## rhombohedral Bi2PoSe2 [R3m]
r²SCAN+rVV10 results
electron density of states mass: 0.17 m_e
effective density of conduction states at 300 K: 1.7e+18 per cm³
distance to the next conduction band: 0.87 eV
hole mass: 0.31 m_e
hole density of states mass: 0.37 m_e
effective density of valence states at 300 K: 5.7e+18 per cm³

## FrAgThS3 [Cmcm]
r²SCAN+rVV10 results
electron density of states mass: 1.6 m_e
effective density of conduction states at 300 K: 5.3e+19 per cm³
distance to the next conduction band: 0.00 eV
hole mass: 1.3 m_e
hole density of states mass: 2.2 m_e
effective density of valence states at 300 K: 8e+19 per cm³

## orthorhombic Li2CsSb [Pmmn]
r²SCAN+rVV10 results
electron density of states mass: 0.30 m_e
effective density of conduction states at 300 K: 4.2e+18 per cm³
distance to the next conduction band: 0.36 eV
hole mass: 0.48 m_e
hole density of states mass: 1.2 m_e
effective density of valence states at 300 K: 3.2e+19 per cm³

## orthorhombic Rb3PS4 [Pnma]
r²SCAN+rVV10 results
electron density of states mass: 1.2 m_e
effective density of conduction states at 300 K: 3.2e+19 per cm³
distance to the next conduction band: 0.00 eV
hole mass: 4.2 m_e
hole density of states mass: 3.6 m_e
effective density of valence states at 300 K: 1.7e+20 per cm³

## CsKWF6 [P-31c]
r²SCAN+U results
electron density of states mass: 12 m_e
effective density of conduction states at 300 K: 9.9e+20 per cm³
distance to the next conduction band of its spin: 0.00 eV
distance to the conduction bottom of the other spin: 0.95 eV
hole density of states mass: 24 m_e
effective density of valence states at 300 K: 2.9e+21 per cm³

## orthorhombic HgLi2SI2 [Cmc21]
r²SCAN+rVV10 results
electron density of states mass: 0.76 m_e
effective density of conduction states at 300 K: 1.6e+19 per cm³
distance to the next conduction band: 0.24 eV
hole mass: 2.6 m_e
hole density of states mass: 5.2 m_e
effective density of valence states at 300 K: 2.9e+20 per cm³

## trigonal Lu2CBr2 [P-3m1]
r²SCAN+rVV10 results
electron density of states mass: 1.5 m_e
effective density of conduction states at 300 K: 4.8e+19 per cm³
distance to the next conduction band: 3.54 eV
hole mass: 1.6 m_e
hole density of states mass: 3.2 m_e
effective density of valence states at 300 K: 1.4e+20 per cm³

## triclinic C15H8Br2O3 [P-1]
r²SCAN+rVV10 results
electron density of states mass: 10 m_e
effective density of conduction states at 300 K: 8.1e+20 per cm³
distance to the next conduction band: 0.03 eV
hole mass: 5.8 m_e
hole density of states mass: 6.5 m_e
effective density of valence states at 300 K: 4.2e+20 per cm³

## monoclinic ZrCaNa2Se4 [P2/m]
r²SCAN+rVV10 results
electron density of states mass: 0.96 m_e
effective density of conduction states at 300 K: 2.4e+19 per cm³
distance to the next conduction band: 1.20 eV
hole mass: 0.58 m_e
hole density of states mass: 0.94 m_e
effective density of valence states at 300 K: 2.3e+19 per cm³

## Na3Sc3RhO8 [R-3m]
DFT-r2SCAN results
electron density of states mass: 8.6 m_e
effective density of conduction states at 300 K: 6.3e+20 per cm³
distance to the next conduction band of its spin: 2.02 eV
hole mass: 4.3 m_e
hole density of states mass: 4.8 m_e
effective density of valence states at 300 K: 2.6e+20 per cm³

## trigonal PuZnKCl6 [P-31c]
r²SCAN+rVV10 results
electron density of states mass: 14 m_e
effective density of conduction states at 300 K: 1.4e+21 per cm³
distance to the next conduction band of its spin: 0.00 eV
distance to the conduction bottom of the other spin: 1.64 eV
hole density of states mass: 25 m_e
effective density of valence states at 300 K: 3.1e+21 per cm³

## orthorhombic NaUO5C [Pmn21]
r²SCAN+U results
electron density of states mass: 22 m_e
effective density of conduction states at 300 K: 2.5e+21 per cm³
distance to the next conduction band of its spin: 0.00 eV
hole density of states mass: 24 m_e
effective density of valence states at 300 K: 3e+21 per cm³
distance to the next valence band of its spin: 0.00 eV

## triclinic C22H16N2O14 [P-1]
r²SCAN+rVV10 results
electron density of states mass: 16 m_e
effective density of conduction states at 300 K: 1.6e+21 per cm³
distance to the next conduction band: 0.40 eV
hole mass: 25 m_e
hole density of states mass: 14 m_e
effective density of valence states at 300 K: 1.4e+21 per cm³

## tetragonal AuKS2 [P4/mbm]
r²SCAN+rVV10 results
electron density of states mass: 3.0 m_e
effective density of conduction states at 300 K: 1.3e+20 per cm³
distance to the next conduction band: 0.00 eV
hole mass: 2.0 m_e
hole density of states mass: 2.1 m_e
effective density of valence states at 300 K: 7.8e+19 per cm³

## SmHoNCl3 [C2/m]
r²SCAN+rVV10 results
electron density of states mass: 1.6 m_e
effective density of conduction states at 300 K: 5e+19 per cm³
distance to the next conduction band: 1.42 eV
hole mass: 2.3 m_e
hole density of states mass: 7.5 m_e
effective density of valence states at 300 K: 5.2e+20 per cm³

## KLi2VO4 [I-42m]
DFT-r2SCAN results
electron density of states mass: 4.9 m_e
effective density of conduction states at 300 K: 2.7e+20 per cm³
distance to the next conduction band: 0.15 eV
hole mass: 4.4 m_e
hole density of states mass: 9.6 m_e
effective density of valence states at 300 K: 7.5e+20 per cm³

## tetragonal Pb4GeTe5 [I4]
r²SCAN+rVV10 results
electron density of states mass: 0.76 m_e
effective density of conduction states at 300 K: 1.7e+19 per cm³
distance to the next conduction band: 0.24 eV
hole mass: 0.20 m_e
hole density of states mass: 0.84 m_e
effective density of valence states at 300 K: 1.9e+19 per cm³

## triclinic C14H11FN2OS [P-1]
r²SCAN+rVV10 results
electron density of states mass: 4.7 m_e
effective density of conduction states at 300 K: 2.5e+20 per cm³
distance to the next conduction band: 0.04 eV
hole mass: 16 m_e
hole density of states mass: 8.2 m_e
effective density of valence states at 300 K: 5.9e+20 per cm³

## triclinic W2CdLi2O8 [P-1]
DFT-r2SCAN results
electron density of states mass: 5.0 m_e
effective density of conduction states at 300 K: 2.8e+20 per cm³
distance to the next conduction band: 0.25 eV
hole mass: 1.0 m_e
hole density of states mass: 1.6 m_e
effective density of valence states at 300 K: 5.1e+19 per cm³

## SrTb2Fe2O7 [P42/mnm]
r²SCAN+U results
electron density of states mass: 7.9 m_e
effective density of conduction states at 300 K: 5.6e+20 per cm³
distance to the next conduction band of its spin: 0.00 eV
hole mass: 1.4 m_e
hole density of states mass: 5.4 m_e
effective density of valence states at 300 K: 3.2e+20 per cm³

## ZnAl2S4 [I-4]
DFT-r2SCAN results
electron density of states mass: 0.56 m_e
effective density of conduction states at 300 K: 1.1e+19 per cm³
distance to the next conduction band: 0.10 eV
hole mass: 2.0 m_e
hole density of states mass: 4.0 m_e
effective density of valence states at 300 K: 2e+20 per cm³

## cubic HfURa2O6 [Fm-3m]
r²SCAN+U results
electron density of states mass: 6.1 m_e
effective density of conduction states at 300 K: 3.8e+20 per cm³
distance to the next conduction band of its spin: 0.00 eV
hole mass: 6.1 m_e
hole density of states mass: 5.5 m_e
effective density of valence states at 300 K: 3.3e+20 per cm³

## orthorhombic CdAs [Pbca]
DFT-r2SCAN results
electron density of states mass: 0.94 m_e
effective density of conduction states at 300 K: 2.3e+19 per cm³
distance to the next conduction band: 0.47 eV
hole mass: 0.36 m_e
hole density of states mass: 0.81 m_e
effective density of valence states at 300 K: 1.8e+19 per cm³

## cubic CeAgCs2Cl6 [Fm-3m]
r²SCAN+U results
electron density of states mass: 11 m_e
effective density of conduction states at 300 K: 9.2e+20 per cm³
distance to the next conduction band of its spin: 0.00 eV
distance to the conduction bottom of the other spin: 0.88 eV
hole density of states mass: 24 m_e
effective density of valence states at 300 K: 3e+21 per cm³

## orthorhombic Y2SiO5 [Pnma]
DFT-r2SCAN results
electron density of states mass: 0.69 m_e
effective density of conduction states at 300 K: 1.4e+19 per cm³
distance to the next conduction band: 0.19 eV
hole mass: 3.2 m_e
hole density of states mass: 8.9 m_e
effective density of valence states at 300 K: 6.7e+20 per cm³

## monoclinic ZnMn2P2O8 [C2/c]
r²SCAN+U results
electron density of states mass: 0.47 m_e
effective density of conduction states at 300 K: 8.1e+18 per cm³
distance to the next conduction band of its spin: 0.51 eV
hole mass: 8.1 m_e
hole density of states mass: 6.8 m_e
effective density of valence states at 300 K: 4.5e+20 per cm³

## monoclinic PrLa2K3O6 [C2/m]
DFT-r2SCAN results
electron density of states mass: 1.8 m_e
effective density of conduction states at 300 K: 5.9e+19 per cm³
distance to the next conduction band: 0.43 eV
hole mass: 3.8 m_e
hole density of states mass: 10 m_e
effective density of valence states at 300 K: 8.2e+20 per cm³

## cubic ZnLu2O4 [Fd-3m]
DFT-r2SCAN results
electron density of states mass: 0.33 m_e
effective density of conduction states at 300 K: 4.8e+18 per cm³
distance to the next conduction band: 1.76 eV
hole mass: 2.0 m_e
hole density of states mass: 4.4 m_e
effective density of valence states at 300 K: 2.3e+20 per cm³

## trigonal NbCr2Ba4S9 [P321]
DFT-r2SCAN results
electron density of states mass: 4.8 m_e
effective density of conduction states at 300 K: 2.7e+20 per cm³
distance to the next conduction band of its spin: 0.00 eV
distance to the conduction bottom of the other spin: 0.02 eV
hole mass: 1.5 m_e
hole density of states mass: 1.8 m_e

## orthorhombic CuLa2RbSe4 [Cmcm]
r²SCAN+rVV10 results
electron density of states mass: 0.93 m_e
effective density of conduction states at 300 K: 2.2e+19 per cm³
distance to the next conduction band: 0.00 eV
hole mass: 1.7 m_e
hole density of states mass: 2.2 m_e
effective density of valence states at 300 K: 8e+19 per cm³

## rhombohedral AmPaBa2O6 [R-3m]
DFT-r2SCAN results
electron density of states mass: 6.1 m_e
effective density of conduction states at 300 K: 3.8e+20 per cm³
distance to the next conduction band of its spin: 0.70 eV
hole mass: 18 m_e
hole density of states mass: 26 m_e
effective density of valence states at 300 K: 3.4e+21 per cm³

## monoclinic Hg3Rb2Br8 [C2/m]
r²SCAN+rVV10 results
electron density of states mass: 0.55 m_e
effective density of conduction states at 300 K: 1e+19 per cm³
distance to the next conduction band: 0.64 eV
hole mass: 2.2 m_e
hole density of states mass: 2.9 m_e
effective density of valence states at 300 K: 1.2e+20 per cm³